Simulation summary

| formula | symmetry | functional | result |
|---|---|---|---|
| GaMgAgTe₃ | P4̄, #81 | HSE06+D3 | volume of the unit cell (Z = 4) 722.9 Å³ |
| osbornite (TiN) | - | r2SCAN meta-GGA | unit cell volume 76.22 Å³; number of formula units Z 4; volume per atom 9.527 Å³ |
| Zn₃CdSe₂Te₂ | R3m, #160 | SevenNet-0 (machine-learned potential) | unit cell volume (hexagonal axes) 546.8 Å³; number of formula units Z 3 |
| Cd₂Zn₂SSeTe₂ | Fmm2, #42 | HSE06 hybrid DFT | conventional cell volume (32 atoms) 895.2 Å³ |